DFT results

crystal & space group & functional & result \\
\hline
Pb4Se3S & Pm-3m, #221 & DFT-PBEsol & unit cell volume 222.6 Å³; number of atoms in the cell 8 \\
Hf2ZrSnSe8 & C2/m, #12 & rev-vdW-DF2 & cell volume (24 atoms) 625.1 Å³ \\
α-PtO2 & P-3m1 & SevenNet-l3i5+D3(BJ) (machine-learned potential) & conventional cell volume (3 atoms) 35.63 Å³ \\
zirconium triiodide & P63/mcm, #193 & r²SCAN+rVV10 & unit cell volume (Z = 2) 302.7 Å³; volume per atom 37.84 Å³ \\
SrZnW2O8 & I-4 & r²SCAN-L & volume of the conventional unit cell (24 atoms) 308.2 Å³ \\
Au3CuSn4 & P-3m1, #164 & DFT-PBEsol & conventional cell volume (8 atoms) 170.9 Å³ \\
YOs2P2 & I4/mmm, #139 & PET-OMat-S (machine-learned potential) & unit cell volume (Z = 2) 159.8 Å³ \\
Zr2Ni2GaSb & P-4m2, #115 & DFT-PBE & unit cell volume (Z = 1) 110.0 Å³ \\
RbBiNb2O7 & Pmc21, #26 & DFT (r2SCAN) & unit cell volume (22 atoms) 332.6 Å³ \\
gray tin (tin) & - & PET-OMAD-S (machine-learned potential) & conventional cell volume 278.3 Å³; number of atoms in the cell 8 \\
cubic magnesium stannide & - & r²SCAN+rVV10 & volume of the conventional unit cell 306.4 Å³; number of formula units Z 4 \\
TaIrSi2 & Pmc21, #26 & DFT (r2SCAN) & unit-cell volume (Z = 2) 116.0 Å³; volume per atom 14.51 Å³ \\
Pb2CdZnSe4 & Pmmm & DFT (r2SCAN) & volume of the conventional unit cell 203.3 Å³; number of formula units Z 1 \\
Zr3B2 & P4/mbm & MACE-MPA-0 (machine-learned potential) & unit cell volume (10 atoms) 151.6 Å³ \\
Ti4TaC5 & I4/m & PET-OMAD-S (machine-learned potential) & cell volume (20 atoms) 202.0 Å³ \\
BaYCuTe3 & Cmcm, #63 & r²SCAN+rVV10 & volume of the conventional unit cell 743.3 Å³; number of formula units Z 4; volume per atom 30.97 Å³ \\
Na2CoGaO4 & R-3m & r²SCAN+U & cell volume V (hexagonal axes) 233.8 Å³; number of atoms in the cell 24 \\
Cs2PdCl2F3 & P4/mmm, #123 & DFT (r2SCAN) & unit-cell volume (Z = 2) 431.7 Å³ \\
RbKPtC2 & P3m1, #156 & hybrid DFT (HSE06) & volume of the conventional unit cell 127.7 Å³; number of atoms in the cell 5 \\
NbHfO4 & Cmmm & PET-OMat-S (machine-learned potential) & unit cell volume (Z = 2) 150.8 Å³ \\
CaIn2PbI6 & R3 & PET-OMat-S (machine-learned potential) & unit cell volume (hexagonal axes, Z = 3) 1385 Å³ \\
tin nitride & I-43d, #220 & DFT-PBEsol & cell volume V (Z = 4) 409.4 Å³ \\
ScMnPt2 & I4/mmm, #139 & DFT (r2SCAN) & volume of the unit cell 129.0 Å³; number of atoms in the cell 8; volume per atom 16.12 Å³ \\
MgRuCo2C & P4/mmm, #123 & PET-OMat-S (machine-learned potential) & unit cell volume (Z = 1) 58.39 Å³; volume per atom 11.68 Å³ \\
Hf2TiAl & Fm-3m & PET-OMat-S (machine-learned potential) & volume of the conventional unit cell 309.4 Å³; number of atoms in the cell 16 \\
RbZnSb & P63/mmc, #194 & DFT-PBEsol & volume of the unit cell 196.2 Å³; number of atoms in the cell 6; volume per atom 32.70 Å³ \\
aluminum & - & DFT (r2SCAN) & unit-cell volume 63.48 Å³; number of atoms in the cell 4 \\
LaTi2TaO8 & I-4m2 & SevenNet-l3i5 (machine-learned potential) & volume of the conventional unit cell 321.7 Å³; number of formula units Z 2 \\
Mg3SSe2 & Immm, #71 & WC & unit cell volume (Z = 2) 237.0 Å³ \\
Zr4AlIn & Cm, #8 & DFT (r2SCAN) & volume of the unit cell 1031 Å³; number of formula units Z 8; volume per atom 21.48 Å³ \\
EuOCl & R-3m & DFT-PBEsol & conventional cell volume (hexagonal axes, 18 atoms) 370.5 Å³ \\
MnRhPtAl & F-43m, #216 & PET-OMat-S (machine-learned potential) & unit-cell volume 228.2 Å³; number of formula units Z 4 \\